As2ErNi4 (P4_2/mnm) was studied in r²SCAN, where its phonon-limited electrical resistivity at 300 K in the lowest-resistivity direction equals 23.96 μΩ·cm.
Within GGA-PBEsol, YAlSi (Cmcm) is found to have a phonon-limited electrical resistivity at 300 K in the lowest-resistivity direction of 12.42 μΩ·cm, a resistivity anisotropy ρ_max/ρ_min of 2.43, a phonon contribution to the electrical resistivity at 77 K (Ziman formula) of 1.81 μΩ·cm, a temperature coefficient of resistivity (TCR) due to electron-phonon scattering at 300 K of 0.391 % per K, an electron mean free time in the Drude model at 300 K of 16.5 fs and a DFT-PBEsol intraband plasma frequency of 4.19 eV.